Computed values

* TlCr5S8 in C2/m: r2SCAN meta-GGA magnetic transition temperature (MFA) 236 K
* CuFeTeO₆ in P4₂nm, #102: r2SCAN meta-GGA magnetic transition temperature (MFA) 532 K, Curie–Weiss temperature -357 K, magnon band width 207 meV
* SrRuO3 in P63/mmc: r2SCAN meta-GGA magnetic transition temperature (MFA) 524 K, Curie–Weiss temperature 303 K, magnon band width 380 meV; vs experiment: SrRuO3 (perovskite, Pnma): Curie-Weiss temperature = 161 K (magnetic susceptibility)
* TlMnAlF₆ in Imma, #74: r²SCAN+U magnetic transition temperature (MFA) 20 K, Curie–Weiss temperature -20 K, magnon band width 2.1 meV, maximum spin-wave velocity 1.1 km/s
* Gd4TiO4Se4 in C2/m: r2SCAN meta-GGA magnetic transition temperature (MFA) 11 K, Curie–Weiss temperature -19 K
* Ru(SO₄)₂ in C2/m, #12: r²SCAN+rVV10 magnetic transition temperature (MFA) 174 K, Curie–Weiss temperature -176 K, magnon band width 45 meV, maximum spin-wave velocity 31 km/s, slowest spin-wave velocity v_sw 3.6 km/s
* CaYIrO₆ in P3̄1c, #163: r2SCAN meta-GGA magnetic transition temperature (MFA) 196 K, Curie–Weiss temperature 196 K, magnon band width 74 meV
* K₂MnH₅ in P4/mmm, #123: r2SCAN meta-GGA magnetic transition temperature (MFA) 396 K, Curie–Weiss temperature -284 K, magnon band width 63 meV, maximum spin-wave velocity 37 km/s, slowest spin-wave velocity v_sw 3.0 km/s